Computed values

| Crystal | Symmetry | Case | Theory | Calculated band gap [eV] | measured |
|---|---|---|---|---|---|
| Al1 Cu1 Ga1 | F-43m, #216 | - | r2SCAN meta-GGA | 0.00 | - |
| Ba1 O10 Si2 Sr5 | Fmm2, #42 | -3.6% biaxial strain in the (001) plane | HISS+SOC | 6.13 | - |
| delta-Ga | - | - | r2SCAN meta-GGA | 0.00 | band gap = 0 eV (Δ, a metal, no gap) |
| Pd1 Ta4 | I4/m, #87 | at 7.5 GPa | HSE06 hybrid DFT | 0.00 | - |
| Ge2 S3 Sn4 Te3 | P2/m, #10 | - | r2SCAN meta-GGA | 0.00 | - |
| K1 N3(11-20) surface | R-3m, #166 | 6.2 Å film | HSE06 hybrid DFT | 4.56 | - |
| Se4 Ti5(110) surface | I4/m, #87 | 6.8 Å film | DFT (PBEsol) | 0.00 | - |
| Hf2 Na6 O7 | P-1, #2 | - | DD-RSH-CAM with spin-orbit coupling | 6.44 | - |
| Al1 Cr1 Ni4 O25 Ti9 | P2₁, #4 | - | r2SCAN+U | 2.34 | - |
| Ag2 Ge1 Li1 | Fm-3m, #225 | - | r2SCAN meta-GGA | 0.00 | - |
| Ge5 Nb12 Si1 Te24 | P-1, #2 | - | HSE06 hybrid DFT | 0.22 | - |
| Mg1 O6 Pt3 | Cmmm, #65 | - | GW (G0W0@r2SCAN) | 1.19 | - |
| Au5 Zn3 | P4/mmm, #123 | - | r2SCAN meta-GGA | 0.00 | - |
| Cu1 Mo3 S8 V1 | Pnnm, #58 | - | HSE06 hybrid DFT | 1.06 | - |
| Zn2MnNbO6 | P1 | - | HSE06 hybrid DFT | 2.63 | - |
| CeNiNpO6 | P-31c | - | HSE06 hybrid DFT | 2.90 | - |